Formula & Symmetry & Functional & Result \\
\hline
Zr2ZnN & Cmcm & r²SCAN & square root of the Fermi-surface average of v_F² 3.47 10⁵ m/s; plasma frequency along the a axis 4.15 eV; b-axis plasma frequency 2.32 eV; ω$_{p}$ (E ∥ c) 2.65 eV \\
scandium polonide & P6$_{3}$/mmc & r²SCAN & square root of the Fermi-surface average of v_F² 3.01 10⁵ m/s; plasma frequency along the a axis 2.03 eV; b-axis plasma frequency 2.03 eV; ω$_{p}$ (E ∥ c) 3.01 eV \\
Ta$_{3}$Co$_{2}$Si & Fd$\bar{3}$m & r²SCAN & square root of the Fermi-surface average of v_F² 1.53 10⁵ m/s; plasma frequency along the a axis 1.77 eV; b-axis plasma frequency 1.77 eV; ω$_{p}$ (E ∥ c) 1.77 eV \\
Ta$_{2}$CN & P4/mmm & r²SCAN & square root of the Fermi-surface average of v_F² 10.08 10⁵ m/s; plasma frequency along the a axis 9.47 eV; b-axis plasma frequency 9.47 eV; ω$_{p}$ (E ∥ c) 9.22 eV \\
Ba$_{2}$AgAl$_{7}$ & P$\bar{4}$m2 & r²SCAN & square root of the Fermi-surface average of v_F² 5.57 10⁵ m/s; plasma frequency along the a axis 3.93 eV; b-axis plasma frequency 3.93 eV; ω$_{p}$ (E ∥ c) 2.39 eV \\
ScZr$_{2}$Si$_{2}$ & P4/mbm & r²SCAN & square root of the Fermi-surface average of v_F² 2.64 10⁵ m/s; plasma frequency along the a axis 2.41 eV; b-axis plasma frequency 2.41 eV; ω$_{p}$ (E ∥ c) 2.71 eV \\
Ca$_{2}$TiNbO$_{6}$ & P2$_{1}$/c & r2SCAN+rVV10 & square root of the Fermi-surface average of v_F² 4.21 10⁵ m/s; smallest principal value of the plasma frequency tensor 3.15 eV; resistivity–mean free path product 20.6 10⁻¹⁶ Ω m²; ρ × λ (best axis) 19.5 10⁻¹⁶ Ω m²; product of bulk resistivity and mean free path along the least favourable axis 21.7 10⁻¹⁶ Ω m²; intraband plasma frequency maximised over crystal directions 3.33 eV \\